First-principles data

r2SCAN gives AgZn2GaSe4 (space group I-42m) (remark: signs depend on the cell's orientation) an electro-optic tensor element r41 of 3.31 pm/V and an electro-optic tensor element r63 of 3.09 pm/V.
r²SCAN and r²SCAN+rVV10 predicts that BaAsSe2 (space group C2) (remark: signs depend on the cell's orientation) has an electro-optic tensor element r12 of 0.63 pm/V and an electro-optic tensor element r63 of 0.36 pm/V.